First-principles data

V2MoB4 (No. 71) by PBE => formation energy -0.67 eV per atom
FeSn2 (I4/mcm) by r2SCAN => formation energy 0.12 eV per atom